First-principles data

At the HSE06 hybrid DFT level, Pb2Zr3O8 (C2/m, monoclinic) shows a calculated band-gap energy of 4.4 eV.